{"formula": "N4SiSnZn2", "sg": "Pmn21", "xc": "r²SCAN", "r2SCAN work of adhesion to Ag(111) [J/m²]": 0.86, "γ_int with Ag(111) (r2SCAN) [J/m²]": 1.26, "adhesion-to-cohesion ratio for contact with silver (111) at the r²SCAN level": 0.47}